First-principles data

PdRh₂Sb (#123)
functional: r2SCAN meta-GGA
unscreened Drude plasma energy: 3.20 eV
minimum unscreened ħω_p over polarizations: 2.92 eV
energy of the lowest-lying plasmon: 18.55 eV
plasmonic quality factor −ε_1/ε_2 at 633 nm: 0.14
total solar absorptance of an opaque surface: 36 %
visible light transmittance of a 10 nm film: 13 %

gamma-Cu₃Sn (#225), neutral Sn vacancy, Sn-rich regime
functional: r2SCAN meta-GGA
remark: Another defect let the crystal relax to a form that is 14 meV per atom lower, so the crystal is unstable at 0 K, and these numbers are for the undistorted form
unrelaxed defect formation energy: 1.60 eV
change in total magnetic moment: 0.0 μ_B

L12 GeMn₃ (#221), isolated Bi impurity
functional: r2SCAN meta-GGA
remark: it replaces Ge; with a chemical potential of -0.48 eV for the replaced atom
impurity solution energy relative to its pure element: 1.27 eV

F₂InLa₂ (#139)
functional: r2SCAN meta-GGA
electric field gradient V_zz at La: -2.26 ×10²¹ V/m²
EFG asymmetry parameter η at the La site: 0.00
magnitude of C_Q(La): 11.3 MHz
maximum lanthanum nuclear quadrupole resonance (NQR) frequency: 2.41 MHz
electric field gradient V_zz at In: -14.1 ×10²¹ V/m²
EFG asymmetry parameter η at the In site: 0.00

Hf3O (R-3c)
functional: r2SCAN meta-GGA
B_0: 158 GPa

AlBCaO₄ (#37)
functional: r2SCAN meta-GGA
mass density: 2.61 g/cm³
formation energy with respect to competing phases: 10 meV/atom
cohesive energy: 6.46 eV per atom

MgO₆Pd₂Pt (#65), Mg interstitial
functional: r2SCAN with HSE06 band edges
remark: further charges may be stable
E(2+/+) - E_VBM: 0.40 eV
E_CBM - E(2+/+): 0.09 eV
E(+/0) - E_VBM: 0.47 eV
E_CBM - E(+/0): 0.02 eV

BiLa₃ (#221)
functional: r2SCAN+rVV10
PDOS(E_F) of lanthanum 5d orbitals per eV per atom of La: 1.29
PDOS(E_F) of lanthanum 4f orbitals per eV per atom of La: 0.14
PDOS(E_F) of bismuth 6s orbitals per eV per atom of Bi: 0.012
PDOS(E_F) of bismuth 6p orbitals per eV per atom of Bi: 0.17

4H-CSi, Ni at the C position, Wyckoff position 2a (0, 0, 0.19)
functional: DD-RSH-CAM
ZPL position for hole capture by a center of charge +1: 1.69 eV
relaxation energy for hole capture in charge state +1: 0.63 eV
mean phonon energy E_ph for capture of a hole by the +1 charge state: 58 meV
classical hole capture barrier (q = +1): 0.46 eV
free-to-bound emission peak (radiative hole capture, initial q = +1): 1.07 eV
300 K emission peak width (FWHM) for capture of a VBM hole by the +1 charge state: 0.50 eV

C₃Hf₄Sb (#194)
functional: HSE06 hybrid DFT
remark: doubtful
electronic density of states near the Fermi level (within about 0.4 eV): 0.295 states/eV per atom

Ca₂InZn₆ (#164)
functional: r2SCAN meta-GGA
electric field gradient V_zz at Ca: -0.18 ×10²¹ V/m²
EFG asymmetry parameter η at the Ca site: 0.00
magnitude of C_Q(Ca): 0.173 MHz
maximum calcium nuclear quadrupole resonance (NQR) frequency: 0.037 MHz
electric field gradient V_zz at Zn: -1.89 ×10²¹ V/m²
EFG asymmetry parameter η at the Zn site: 0.20

AcNpRb₂Se₄ (#10)
functional: HSE06 hybrid DFT
calculated energy band gap: 1.97 eV